Computed values

* Al28 O45 Ti3 (P321): r²SCAN unit cell volume (Z = 1) 654.4 Å³
* Ca1 Cu1 O2 (Cmmm): GGA-PBEsol unit cell volume (Z = 2) 91.80 Å³, volume per atom 11.47 Å³
* Cu1 Fe2 O6 Sr3 (P4/mmm): GGA-PBEsol unit cell volume 154.5 Å³, number of formula units Z 1, volume per atom 12.88 Å³
* In1 Pd1 Sr1 (Pnma): HSE unit cell volume 301.5 Å³, number of formula units Z 4, volume per atom 25.12 Å³
* Co1 O6 Sb1 Sr2 (P2$_1$/c): r2SCAN+U unit cell volume 247.6 Å³, number of formula units Z 2, volume per atom 12.38 Å³
* Bi2 Ir1 Ti4 (I4/mcm): r²SCAN unit cell volume (Z = 4) 574.8 Å³, volume per atom 20.53 Å³
* B1 Hf2 N1 (Cmcm): GGA-PBE unit cell volume (16 atoms) 199.0 Å³
* As1 Cu1 Y1 (P6$_3$/mmc): optB88-vdW unit cell volume (Z = 2) 116.1 Å³, volume per atom 19.36 Å³
* Cu2 Ni1 Zn1 (P4/mmm): GGA-PBE unit cell volume 48.04 Å³, number of formula units Z 1
* K4 La1 Np3 S8 (R$\bar{3}$m): r2SCAN+rVV10 unit cell volume (hexagonal axes) 1317 Å³, number of atoms in the cell 48
* AgSe3 (Im-3m): GGA-PBEsol unit cell volume 169.2 Å³, number of atoms in the cell 8
* ordered InCl$_{0.5}$I$_{0.5}$ (Amm2): rVV10 unit cell volume (8 atoms) 276.3 Å³, volume per atom 34.54 Å³
* Nb1 Si1 Ti1 (P$\bar{6}$2m): PET-MAD-S 1.6 (machine-learned potential) unit cell volume (9 atoms) 142.9 Å³
* Ag2 Ge1 Mg1 O4 (I$\bar{4}$): r²SCAN unit cell volume 219.8 Å³, number of atoms in the cell 16
* Mo3 V1 (Immm): HSE03 unit cell volume 118.4 Å³, number of formula units Z 2
* Ag1 As4 C12 F31 N12 (P1): HSE06+D3 unit cell volume 831.0 Å³, number of formula units Z 1, volume per atom 13.85 Å³